DFT results

4H-germanium, +2.4% biaxial strain in the (11-20) plane by GFN1-xTB (tight binding) -> lowest optical phonon frequency at Γ (imaginary shown as negative) 42.52 cm⁻¹
Tl3USe4 (P2/c) by r²SCAN+rVV10 -> mean Bader charge on thallium atoms 0.56 e, mean Bader charge on uranium atoms 1.96 e, mean Bader charge on selenium atoms -0.91 e
Y3CuSi2 (Pnma) by r2SCAN meta-GGA -> ΔH_f -0.73 eV per atom
VRh4Pt3 (I4/mmm) by r2SCAN meta-GGA -> V-site V_zz -0.59 ×10²¹ V/m², quadrupole asymmetry parameter for vanadium 0.00, size of the V NMR quadrupolar coupling C_Q 0.739 MHz, highest zero-field quadrupole resonance frequency of the V nuclei 0.158 MHz, Rh-site V_zz -1.05 ×10²¹ V/m²
Bi6AsO12 (R-3) by r2SCAN meta-GGA -> ρλ figure of merit along the worst transport axis 41.2 ×10⁻¹⁶ Ω m²
fluckite CaMn(HAsO4)2·2H2O by r²SCAN+U+rVV10 -> separation of the two highest valence bands in the VBM spin channel 0.02 eV
SrIr2O6 (P-31m) by r2SCAN meta-GGA (remark: the magnetic order is undecided) -> magnetization M 0.00 μB per atom
In4SeS (P-3m1) by DFT-LDA (remark: doubtful: it includes the strain energy of another functional's geometry) -> ΔH_f -0.37 eV per atom